First-principles data

ordered ScRhTe0.75S0.25 (#215) by r2SCAN+D3(BJ)-ATM -> cell volume (12 atoms) 235.3 Å³
Nb9TaSc10O40 (#5) by r2SCAN -> cell volume 1427 Å³, number of formula units Z 2
Cu37Ga9Si6 (R3m) by PBEsol -> cell volume (hexagonal axes) 1880 Å³, number of formula units Z 3, volume per atom 12.05 Å³
Nd3NiTe (P21/m) by r2SCAN -> cell volume 287.6 Å³, number of formula units Z 2, volume per atom 28.76 Å³